Compound; Symmetry; Method; Result
CsC8; P6/mmm; DFT-r2SCAN; "cell volume 128.6 Å³; number of atoms in the cell 9; volume per atom 14.29 Å³"
rhombohedral CoCuAl2; R3m; PET-OMat-S (machine-learned potential); cell volume (hexagonal axes, Z = 3) 160.2 Å³
tetragonal RhPt5Ni4; P4/mmm; DFT-r2SCAN; "cell volume 134.3 Å³; number of atoms in the cell 10; volume per atom 13.43 Å³"
Au2CdGeS4; Pmn21; DFT-PBEsol; "cell volume 353.9 Å³; number of formula units Z 2"
monoclinic V3GaAl; C2/m; DFT-r2SCAN; "cell volume 287.4 Å³; number of formula units Z 4; volume per atom 14.37 Å³"
tetragonal Sc4ZrRu5; P4/mmm; DFT-PBEsol; "cell volume (Z = 1) 160.9 Å³; volume per atom 16.09 Å³"
hexagonal TlVP2Br2; P-6m2; PBE+D3(BJ); cell volume (6 atoms) 138.2 Å³
Sc2SeS; P63/mmc; optB88-vdW; "cell volume 151.9 Å³; number of atoms in the cell 8"
orthorhombic TiMo3; Immm; r²SCAN+D3(BJ)-ATM; "cell volume (Z = 2) 123.9 Å³; volume per atom 15.49 Å³"
tetragonal MgHgCd2Te4; I-4; MACE-MPA-0 (machine-learned potential); "cell volume 581.7 Å³; number of formula units Z 2"
Mg5Zn2Al; P63/mmc; DFT-r2SCAN; "cell volume (16 atoms) 328.3 Å³; volume per atom 20.52 Å³"
Ti6C3S2; C2/m; MACE-MPA-0 (machine-learned potential); "cell volume (Z = 2) 288.4 Å³; volume per atom 13.11 Å³"